Formula	Space group	System	Method	Remark	ΔE<sub>f</sub>(q = +1) with the Fermi energy at the VBM [eV]	ΔE<sub>f</sub>(q = 0) with the Fermi energy at the VBM [eV]	ΔE<sub>f</sub>(q = -1) with the Fermi energy at the VBM [eV]
C<sub>6</sub>H<sub>4</sub>N<sub>4</sub>O<sub>3</sub>Zn	P2<sub>1</sub>/c, no. 14	N vacancy, Wyckoff position 4e at (0.36, 0.02, 0.89), chemical potentials fixed by the host's decomposition products	r2SCAN+rVV10 with HSE06 band edges	further charges may be stable	-2.91	0.27	4.44